HSE06+D3 predicts that WTeSe (P-6m2) has a cell volume V (Z = 2) of 125.4 Å³.